{"formula": "rock-salt SrS", "xc": "HSE06+D3", "net magnetic moment [μB/atom]": 0.00}
{"formula": "inverse Heusler AlCoFe2", "case": "(110) surface, 4.0 Å film", "xc": "HSE", "remark": "doubtful: the run may have ended in a false, metastable or unconverged electronic or spin state", "net magnetic moment [μB/atom]": 1.79}
{"formula": "CuMnAl4", "sg": "P4/mmm", "case": "on the lattice of Ti4MnCu", "xc": "LDA", "net magnetic moment [μB/atom]": 0.25}
{"formula": "CoSmSrO4", "sg": "I4mm", "xc": "r2SCAN+U", "remark": "4f moments left out", "net magnetic moment [μB/atom]": 0.00}
{"formula": "FeSbO4", "sg": "I41md", "xc": "GGA-PBEsol", "net magnetic moment [μB/atom]": 0.00}
{"formula": "CoYb2BaO5", "sg": "Pnma", "xc": "r2SCAN+U", "net magnetic moment [μB/atom]": 0.33}
{"formula": "FeGdO3 perovskite", "experimental value": "saturation moment per atom 0.0098 μB (orthoferrite, in a saturating field, weak ferromagnetic moment of canted antiferromagnet)", "xc": "RPBE", "remark": "in its own antiferromagnetic order", "net magnetic moment [μB/atom]": 0.00}
{"formula": "Ag2FeSnS4", "sg": "Fmm2", "xc": "AM05+U", "net magnetic moment [μB/atom]": 0.00}
{"formula": "FeZr3C", "sg": "Cmcm", "xc": "r²SCAN", "net magnetic moment [μB/atom]": 0.00}
{"formula": "Ti5C2S", "sg": "P21/c", "xc": "r²SCAN", "net magnetic moment [μB/atom]": 0.00}
{"formula": "Mn2PuCeAs2O2", "sg": "P4mm", "xc": "r²SCAN", "net magnetic moment [μB/atom]": 0.51}
{"formula": "MgZnMnO4", "sg": "Imma", "xc": "r2SCAN+U", "net magnetic moment [μB/atom]": 0.00}
{"formula": "Nb2MnSe4", "sg": "C2/m", "xc": "r²SCAN", "net magnetic moment [μB/atom]": 0.00}
{"formula": "MoFeO3", "sg": "C2/m", "xc": "HSE", "net magnetic moment [μB/atom]": 0.40}
{"formula": "Fe11Mn13O32", "sg": "P-1", "xc": "r2SCAN+U", "net magnetic moment [μB/atom]": 0.09}
{"formula": "Pt2Pd6Cr", "sg": "P-1", "xc": "r²SCAN", "net magnetic moment [μB/atom]": 0.00}
{"formula": "V7Zn", "sg": "R-3m", "xc": "r²SCAN", "net magnetic moment [μB/atom]": 0.06}
{"formula": "FePt2Ag", "sg": "P4/mmm", "xc": "r²SCAN", "net magnetic moment [μB/atom]": 0.00}
{"formula": "CuIr2La5", "sg": "I4/mcm", "xc": "r²SCAN", "net magnetic moment [μB/atom]": 0.13}
{"formula": "Ni2Se2O7", "sg": "Cm", "xc": "r2SCAN+U+rVV10", "net magnetic moment [μB/atom]": 0.00}
{"formula": "Np2CsCl6", "sg": "C2/m", "xc": "r2SCAN+rVV10", "net magnetic moment [μB/atom]": 1.00}
{"formula": "Ge3MoF9", "sg": "Cc", "xc": "r2SCAN+U", "net magnetic moment [μB/atom]": 0.23}
{"formula": "olivine-type LuLiSiO4", "xc": "r2SCANh", "net magnetic moment [μB/atom]": 0.00}
{"formula": "NbSc3O", "sg": "Pm-3m", "xc": "r²SCAN", "net magnetic moment [μB/atom]": 0.21}
{"formula": "Ti2PN", "sg": "P63/mmc", "xc": "r²SCAN", "net magnetic moment [μB/atom]": 0.00}
{"formula": "ZrSc2", "sg": "R32", "xc": "r²SCAN", "net magnetic moment [μB/atom]": 0.14}
{"formula": "VCa2O4", "sg": "I-42d", "case": "spins alternating (001) planes", "xc": "r²SCAN", "net magnetic moment [μB/atom]": 0.00}
{"formula": "FeWV2", "sg": "P4/mmm", "xc": "r²SCAN", "net magnetic moment [μB/atom]": 0.16}
{"formula": "OsSb2O7", "sg": "P21/c", "xc": "r2SCAN+rVV10", "net magnetic moment [μB/atom]": 0.00}
{"formula": "Na2Co2B12O21", "sg": "C2/c", "xc": "r2SCAN+U", "net magnetic moment [μB/atom]": 0.00}
{"formula": "Cu3VP2", "sg": "P21", "xc": "r2SCAN+rVV10", "remark": "the magnetic order is undecided", "net magnetic moment [μB/atom]": 0.04}
{"formula": "PbRu2Cr", "sg": "R-3m", "xc": "LDA", "net magnetic moment [μB/atom]": 0.00}